{"formula": "Mo2B/Ge(110)", "xc": "r²SCAN", "specific interfacial energy [J/m^2]": 1.52}